{"compound": "Ta6RuRh5", "space_group": "Immm", "method": "DFT-r2SCAN", "volume of the conventional unit cell [Å³]": 375.4, "number of atoms in the cell": 24}
{"compound": "Sr3NbSb3O", "space_group": "No. 62", "method": "DFT-r2SCAN", "cell volume [Å³]": 1050, "number of atoms in the cell": 32, "volume per atom [Å³]": 32.81}
{"compound": "TaW2Mo3", "space_group": "No. 35", "method": "DFT-PBEsol", "unit-cell volume [Å³]": 189.7, "number of atoms in the cell": 12}
{"compound": "HfMn3Fe3Ge6", "space_group": "No. 3", "method": "DFT-PBEsol", "conventional cell volume (Z = 1) [Å³]": 171.9}
{"compound": "RbAlS2", "space_group": "No. 84", "method": "DFT-r2SCAN", "volume of the unit cell [Å³]": 305.7, "number of formula units Z": 2, "volume per atom [Å³]": 38.21}
{"compound": "YTiB4", "space_group": "No. 191", "method": "DFT-r2SCAN", "conventional cell volume [Å³]": 60.99, "number of atoms in the cell": 6}
{"compound": "SrZn3Al4", "space_group": "No. 123", "method": "DFT-r2SCAN", "volume of the conventional unit cell [Å³]": 153.6, "number of formula units Z": 1, "volume per atom [Å³]": 19.20}
{"compound": "GdTaSi", "space_group": "No. 129", "method": "DFT-r2SCAN", "cell volume [Å³]": 126.1, "number of atoms in the cell": 6}
{"compound": "Ba2NiAlN3", "space_group": "No. 2", "method": "DFT-r2SCAN", "conventional cell volume [Å³]": 800.9, "number of formula units Z": 6}
{"compound": "strontium nickel niobate", "space_group": "No. 164", "method": "DFT-r2SCAN", "volume of the unit cell [Å³]": 191.0, "number of atoms in the cell": 15}
{"compound": "gallium monoarsenide", "space_group": "No. 136", "method": "DFT (LDA)", "cell volume V [Å³]": 188.6, "number of formula units Z": 4}
{"compound": "Sc2TeSe", "space_group": "No. 156", "method": "rev-vdW-DF2", "unit cell volume [Å³]": 295.3, "number of formula units Z": 3}
{"compound": "ReOs", "space_group": "No. 62", "method": "DFT-r2SCAN", "unit cell volume [Å³]": 114.6, "number of formula units Z": 4}
{"compound": "AgAlSnS4", "space_group": "I-4", "method": "BEEF-vdW", "cell volume V [Å³]": 353.7, "number of atoms in the cell": 14}
{"compound": "BaSrBi", "space_group": "No. 139", "method": "PET-MAD-S 1.6 (machine-learned potential)", "cell volume [Å³]": 496.5, "number of formula units Z": 4}
{"compound": "CuC", "space_group": "No. 191", "method": "r2SCAN+rVV10", "conventional cell volume [Å³]": 93.52, "number of formula units Z": 4}
{"compound": "CsNiCrBr6", "space_group": "No. 216", "method": "DFT-PBE", "cell volume V [Å³]": 1100, "number of formula units Z": 4}
{"compound": "AgNI", "space_group": "No. 14", "method": "r2SCAN+rVV10", "conventional cell volume (12 atoms) [Å³]": 339.7, "volume per atom [Å³]": 28.31}
{"compound": "LaTiNi2Ge2", "space_group": "No. 164", "method": "DFT-r2SCAN", "volume of the unit cell (6 atoms) [Å³]": 103.9, "volume per atom [Å³]": 17.31}
{"compound": "GaAlP2", "space_group": "No. 156", "method": "DFT-PBE", "cell volume [Å³]": 84.47, "number of formula units Z": 1}
{"compound": "ZrNbCrC", "space_group": "No. 187", "method": "PET-OMat-S (machine-learned potential)", "unit cell volume (8 atoms) [Å³]": 117.1}
{"compound": "YAgTeSe", "space_group": "No. 35", "method": "r2SCAN+SOC", "volume of the conventional unit cell (Z = 4) [Å³]": 433.7, "volume per atom [Å³]": 27.11}
{"compound": "VRu3", "space_group": "No. 25", "method": "DFT-r2SCAN", "cell volume V [Å³]": 53.75, "number of atoms in the cell": 4}
{"compound": "Ta11W5", "space_group": "No. 6", "method": "r2SCAN+rVV10", "cell volume [Å³]": 273.8, "number of formula units Z": 1}
{"compound": "rubidium tetrachlorocuprate(II)", "space_group": "No. 64", "method": "optB86b-vdW", "cell volume (28 atoms) [Å³]": 772.8}
{"compound": "silver gallium disulfide", "space_group": "No. 166", "method": "DFT-PBEsol", "unit-cell volume (hexagonal axes, Z = 3) [Å³]": 241.6, "volume per atom [Å³]": 20.14}
{"compound": "TiZnSi", "space_group": "Cmcm", "method": "DFT-r2SCAN", "volume of the conventional unit cell [Å³]": 178.9, "number of formula units Z": 4}
{"compound": "NaCl-type cadmium(II) telluride", "method": "DFT-PBE", "cell volume V [Å³]": 233.2, "number of formula units Z": 4}
{"compound": "ZnLu2O4", "space_group": "No. 227", "method": "DFT-r2SCAN", "cell volume V (56 atoms) [Å³]": 751.0}
{"compound": "stannous sulfide", "space_group": "No. 29", "method": "r2SCAN+rVV10", "unit cell volume (Z = 4) [Å³]": 216.2}
{"compound": "Nb4Pt3Rh", "space_group": "No. 47", "method": "DFT-HSE06", "unit cell volume [Å³]": 126.4, "number of atoms in the cell": 8}
{"compound": "shandite-type Ni3Sn2S2", "space_group": "No. 166", "method": "r2SCANh", "cell volume (hexagonal axes, 21 atoms) [Å³]": 338.7, "volume per atom [Å³]": 16.13}